ScHf4Ti [Amm2], -1.2% biaxial strain in the (100) plane | PET-OMat-S (machine-learned potential) | ΔE vs. the undeformed cell 4.173 meV per atom | direction-averaged in-plane stress σip (positive for tension) -2.610 GPa
(2 1 1) Cr2 W1 surface [Fd3̄m, #227], spin-paired calculation | DFT (r2SCAN) | vacuum work function 4.5 eV
F1 O2 V1 [P1, #1] | SCAN | mass density 3.66 g/cc
Br4 K1 Mn1 Rb1 [P2₁/m, #11] | hybrid DFT (HSE06) | max abs(m) in Mn atomic spheres 4.40 μ_B
Na3NiPd2O6 [C2/m] | r2SCAN+U | energy above the convex hull 37 meV per atom | mass density 5.56 g/cc
Co2 Ge4 Y1 [Pnma, #62] | DFT (r2SCAN) | ΔHf -0.3 eV per atom
Re(0001) coating on orthorhombic perovskite-structured SrHfO₃(001) | r2SCAN+rVV10 | film–substrate separation 1.62 angstrom
Ga1 Mn2 Re1 [Fm3̄m, #225] | DFT-PBEsol | mean Fermi speed 2.588 10⁵ m/s | GH 117.8 GPa | Hill-averaged Young's modulus 310.3 GPa | second-order elastic constant C11 406.6 GPa | second-order elastic constant C12 220.8 GPa | second-order elastic constant C44 138.1 GPa
BiCuOSe [P4/nmm], Mg on Cu's site | r2SCAN with HSE06 band edges | ε(0/+) − Ev 1.13 eV | Ec − ε(0/+) 0.00 eV
Ag8 Cu1 [I4/mmm, #139] | DFT (r2SCAN) | ε″ (interband, 3 eV) 1.7 | ε″ (interband, 5 eV) 3.9
h-BN, C_B-C_N associate | DFT (r2SCAN) | ε(0/+) − Ev 0.18 eV | ε(-/0) − Ev 4.72 eV
Co1 Fe23 S47 Sb1 [Pm, #6] | hybrid DFT (HSE06) | theoretical bandgap 1.9 eV